SrSmCuSe$_{3}$ [Cmcm] | r2SCAN+rVV10 | unit cell volume (24 atoms): 594.2 Å³ | volume per atom: 24.76 Å³
alpha-strontium orthophosphate | r2SCAN+rVV10 | conventional cell volume (hexagonal axes, Z = 3): 491.8 Å³
Na3LiNb4O12 [R3] | SevenNet-l3i5 (machine-learned potential) | volume of the unit cell (hexagonal axes): 781.1 Å³ | number of atoms in the cell: 60 | volume per atom: 13.02 Å³
CaMn$_{2}$Sn$_{2}$ [I4/mmm] | PET-OMat-S (machine-learned potential) | unit cell volume (10 atoms): 233.3 Å³ | volume per atom: 23.33 Å³
W2RuIr [I4/mmm] | DFT (PBEsol) | cell volume V (8 atoms): 117.0 Å³
Y$_{6}$Ir$_{4}$AgAu [I4/mmm] | hybrid DFT (HSE06) | volume of the conventional unit cell: 504.9 Å³ | number of formula units Z: 2 | volume per atom: 21.04 Å³
La$_{2}$YLuO$_{6}$ [Cm] | SevenNet-l3i5 (machine-learned potential) | unit cell volume (20 atoms): 304.3 Å³ | volume per atom: 15.22 Å³
BaSrFe2O6 [Fm-3m] | DFT (LDA) | unit cell volume (40 atoms): 439.7 Å³ | volume per atom: 10.99 Å³